r²SCAN run on ErNi6Si4 (P-6m2) finished: G = 80 GPa, elastic modulus = 211 GPa
r2SCAN+rVV10 run on ordered Cs0.375Rb0.125K0.5I (R-3m) finished: E_above_hull = 23 meV/atom, E_coh = 2.87 eV per atom, density = 3.54 g cm⁻³, ΔH_f (incl. SOC) = -1.700 eV per atom
r2SCAN+rVV10 run on Cr (110) deposited on MoB2 (01−12) (rhombohedral MoB2 type) (remark: this method failed its lab check) finished: work of separation (WoS) = 3.90 J m-2, work of adhesion (limited to the metal's work of cohesion) = 3.90 J m-2, wetting angle = 76 °
HSE06 + SOC run on CaO6PtTe (P312), conduction electrons finished: max. power factor/τ (T = 300 K) = 11 ×10¹⁰ W/(m K² s), max. power factor/τ (T = 600 K) = 27 ×10¹⁰ W/(m K² s), max. power factor/τ (T = 900 K) = 33 ×10¹⁰ W/(m K² s)